At the r2SCAN+rVV10 level, Ca4P2Te (space group Fd-3m) shows an energy above the convex hull of 77 meV atom⁻¹, an E_coh of 4.07 eV atom⁻¹, a D_calc of 2.51 g/cc and a ΔH_f (incl. SOC) of -1.428 eV atom⁻¹. At the r²SCAN level, CoPd (space group Cmmm, orthorhombic) shows an imaginary dielectric function ε_2 (interband only) at 0.5 eV of 42, an imaginary dielectric function ε_2 (interband only) at 0.75 eV of 36, an imaginary dielectric function ε_2 (interband only) at 1 eV of 35, an imaginary dielectric function ε_2 (interband only) at 1.25 eV of 35, an imaginary dielectric function ε_2 (interband only) at 1.5 eV of 26 and an imaginary dielectric function ε_2 (interband only) at 2 eV of 23. According to r2SCAN+rVV10 with HSE06 band edges, a cubic MgSe(100)/tetragonal CdGeAs₂(100) stack has a valence-band offset (MgSe minus CdGeAs₂) of -0.974 eV and a conduction-band offset (MgSe minus CdGeAs₂) of 1.11 eV. At the r²SCAN level, a chemically disordered alloy of In₀.₅Ga₁.₅O₃ (space group R3̄c, rhombohedral) shows a cell volume per atom of 10 Å³ per atom. According to r2SCAN+SOC, CuHg₂AlSe₄ (space group I4̄, tetragonal) (remark: The undoped crystal's own electrons and holes change the coefficient by 10 μV/K or more up to 10¹⁸ per cm³ at 300 K, up to 10¹⁹ at 600 K and up to 10²⁰ at 900 K, and the second set's often at heavier doping and lower temperature too. Those values, of which some even have their sign reversed, hang on the gap, and on giving electrons and holes the same relaxation time. r2SCAN usually makes a gap too narrow. HSE06 gives these bands a gap of 0.82 eV) has an intrinsic thermopower at 300 K of -195 μV K⁻¹, an intrinsic thermopower at 600 K of -113 μV K⁻¹ and an intrinsic thermopower at 900 K of -90 μV K⁻¹. According to r2SCAN+rVV10, a film of orthorhombic SiSe₂(010) on tetragonal Ba₂ZrO₄(001) has a work of interfacial separation of 0.267 J/m², a shortest interfacial contact distance of 3.13 Å and an interface dipole potential of 0.539 eV. At the r2SCAN+U level, Co2IO6 (space group P2/m) shows a ΔE_f of -0.8 eV atom⁻¹. At the vdW-DF-cx level, RhSn2 (space group I4/mcm) shows a lowest optical phonon frequency at Γ (imaginary shown as negative) of 89.11 1/cm. At the HSE06 level, a B–F defect pair (B_Si–Fᵢ) in 4H-carborundum (remark: B_Si–F_i can rearrange into a lower defect) shows a binding energy of the complex for Fermi energy at the valence band edge (positive means attraction) of 1.65 eV, a binding energy of the complex for Fermi energy at mid-gap (positive means attraction) of 0.69 eV, a binding energy of the complex for Fermi energy at the conduction band edge (positive means attraction) of -0.59 eV and a binding energy of the complex for neutral defects (positive means attraction) of 3.53 eV. According to HSE06, Pb₃SnTe₄ (space group P4/mmm, tetragonal) (remark: without spin-orbit coupling) has a theoretical E_g of 0.7 eV. At the r²SCAN level, potassium pyrotellurite (space group P2₁/c, monoclinic) (at 300 K) shows a median mean free path Λ of thermal energy carriers of 13 nm, a median velocity of the phonons responsible for heat conduction of 1.8 km/s and a median relaxation time τ of the heat carriers of 6.4 ps. At the HSE06 level, PbTc₂O₆ (space group R3̄m, rhombohedral) shows a theoretical E_g of 0.0 eV. At the r2SCAN+rVV10 level, BaAl (space group R-3m) shows an Al quadrupolar coupling magnitude of 3.39 MHz and a highest Al NQR frequency of 1.02 MHz. At the PBEsol level, MgPb₂ZnS₄ (space group I4̄, tetragonal) (at 1 GPa) shows a theoretical min. direct gap of 1.612 eV. According to r2SCAN+rVV10, Tl₂PtBrCl₅ (space group I4mm, tetragonal) has a Tl 6s electron count per atom (filled states) of 2.0, a centroid of the occupied Tl 6s PDOS (E_VBM = 0) of -2.77 eV, a Tl 6p electron count per atom (filled states) of 0.7, a Pt 5d electron count per atom (filled states) of 8.0, a centroid of the occupied Pt 5d PDOS (E_VBM = 0) of -3.58 eV and a Br 4p electron count per atom (filled states) of 5.2. At the r²SCAN level, Sr₂CmRuO₆ (space group P2₁/c, monoclinic) shows an opposite-spin valence band edge below the VBM of 0.34 eV and a CBM offset between the two spin channels of 2.52 eV. At the r2SCAN+rVV10 level, Rb₂AgRhBr₆ (space group P3̄m1, trigonal) shows an energy above the convex hull of 19 meV atom⁻¹, an E_coh of 3.07 eV atom⁻¹ and a D_calc of 4.67 g/cc. According to PET-OMat-S (machine-learned potential), Sc₄PAs₃ (space group Cmmm, orthorhombic) (+3% uniaxial strain along [010]) (remark: without LO-TO splitting) has a highest Γ-point phonon frequency of 283 1/cm. According to r²SCAN, Mg5PdAl (space group P4/mmm) (on the lattice of Mg5PdIn) has a DOS near E_F (about ±0.2 eV) of 0.324 states/eV per atom. At the r²SCAN level, K3(S2O7)(HSO4) (space group P21/c) shows an electron effective mass m* of 0.62 m_0. According to r²SCAN, HfZrAg (space group I4mm) has a longitudinal acoustic velocity (polycrystalline average) of 4.245 km/s, a S-wave velocity of the polycrystalline material of 2.225 km/s and a Debye characteristic temperature from elastic data of 269.4 K. At the HSE06 level, Cs₂P₃ (110) (space group Fmmm, orthorhombic) (Cs-terminated, with 2 P beneath, from the bulk band edges) shows a CBM depth below vacuum of 1.5 eV. According to r2SCAN+rVV10, Zr incorporated on the Nb sublattice (Zr_Nb) in NbMo₄ (space group I4/m, tetragonal) (1 in 5) has a DOS near E_F (about ±0.4 eV) of 0.516 states/eV per atom. At the PBE0 level, SnGe₃Si₆ (space group I4̄m2, tetragonal) (-3% uniaxial strain along [110]) shows a theoretical min. direct gap of 1.429 eV, an energy relative to the unstrained structure of 7.046 meV atom⁻¹ and a uniaxial tensile stress (negative in compression) of -3.319 GPa.